First-principles data

NiV2O6 (space group C2/m) was studied in LC-ωPBE (remark: other calculations of this phase find no net moment), where its net moment per formula unit equals 2.00 μB.
chromium orthoborate (space group No. 167) was studied in r2SCAN+U+rVV10, where its net moment per formula unit equals 0.00 μB.
Within r²SCAN, Y2MgO4 (space group No. 44) is found to have a net moment per formula unit of 0.00 μB.
Within TM, Fe4Ru8MgInGa2 (space group No. 139) (remark: another spin order may be lower) is found to have a net moment per formula unit of 11.78 μB.
Within r2SCAN+rVV10, Ni3GeS5 (space group P212121) is found to have a net moment per formula unit of 0.00 μB.
Within GGA-PBE, tricobalt phosphide (space group No. 82) is found to have a net moment per formula unit of 2.9 μB.
Na3PaPu3Se8 (space group R-3m) was studied in r2SCAN+rVV10, where its net moment per formula unit equals 16.00 μB.
Within r²SCAN, AlCrS3 (space group Pnma) is found to have a net moment per formula unit of 0.00 μB.
Ca2CoAuN (space group No. 123) was studied in r²SCAN, where its net moment per formula unit equals 0.00 μB.
In2Mn2N3Cl3 (space group No. 187) was studied in GGA-PBE (remark: another spin order may be lower), where its net moment per formula unit equals 6.84 μB.
Within r2SCAN+rVV10, NaAg2TaSe4 (space group No. 121) is found to have a net moment per formula unit of 0.00 μB.
corundum-type divanadium trioxide was studied in PBE+D3 (remark: in its own antiferromagnetic order), where its net moment per formula unit equals 0.00 μB.